L12 Pd₃Ti, (111)-plane biaxial strain: +1.5%; MEAM (force field); lowest optical-branch frequency at the BZ center (negative for an imaginary mode) 124.6 cm^-1
GaMgAg₂Te₄ in I-4; r²SCAN+rVV10; average Ag Bader charge 0.14 e; average Mg Bader charge 1.58 e; average Ga Bader charge 0.71 e; average Te Bader charge -0.64 e